Computed values

Formula & Space group & Functional & Remark & p-type doping limit above the VBM [eV] & Depth of the n-type pinning level below E$_C$ [eV] \\
\hline
chalcopyrite copper gallium disulfide & - & r2SCAN with HSE06 band edges & - & -0.31 & 0.72 \\
Sr$_2$Ge$_2$Se$_5$ & P2$_1$/c & r2SCAN+rVV10 with HSE06 band edges & - & 0.33 & 0.30 \\
double perovskite ScBa$_2$SbO$_6$ & - & r2SCAN with HSE06 band edges & - & 0.65 & 1.60 \\
bromellite (beryllia) & - & r2SCAN with HSE06 band edges & only lower bounds & 0.71 & 2.47 \\
CaAs$_2$O$_6$ & P$\bar{3}$1m & r2SCAN with HSE06 band edges & - & 1.40 & 0.87 \\
Hf$_3$Sr$_2$O$_8$ & C2/m & r2SCAN with HSE06 band edges & only lower bounds & 1.46 & -0.01 \\
Cu2AlBS4 & I-4 & r2SCAN with HSE06 band edges & - & -0.24 & 1.60 \\
Cu2CdSnTe3S & Cm & r2SCAN+rVV10 with HSE06 band edges & - & -0.03 & 0.26 \\
Mg4TeSe2S & P-4m2 & r2SCAN+rVV10 with HSE06 band edges & - & 0.10 & -0.53 \\
magnesium boron nitride (Mg$_3$BN$_3$) & P4/mmm & r2SCAN with HSE06 band edges & only lower bounds & 0.09 & -0.68 \\
Ir$_3$Ta$_2$MgSb$_3$ & Cc & r2SCAN with HSE06 band edges & - & 0.05 & 0.25 \\
Cu2MgSiTe4 & I-42m & r2SCAN+rVV10 with HSE06 band edges & - & -0.07 & 0.97 \\
Pt$_3$MgO$_6$ & Cmmm & r2SCAN with HSE06 band edges & - & -1.02 & 0.79 \\
strontium germanate (SrGeO$_3$) & P$\bar{1}$ & r2SCAN with HSE06 band edges & only lower bounds & 1.17 & 0.59 \\
karrooite (magnesium dititanate) & Cmcm & r2SCAN with HSE06 band edges & only lower bounds & 2.40 & 0.01 \\